Calculated properties

InTe (#166), at 300 K | r2SCAN+rVV10 | Λ_median of heat-carrying phonons 92 nm | median group velocity of heat-carrying phonons 1.5 km/s | κ-weighted median phonon relaxation time 59 ps
C14H10Li2O6 (#14) | r2SCAN+rVV10 | closest H–O contact distance 0.98 Å | closest H–C contact distance 1.08 Å | closest C–O contact distance 1.25 Å | distance between nearest carbon atoms 1.37 Å | closest Li–O contact distance 1.87 Å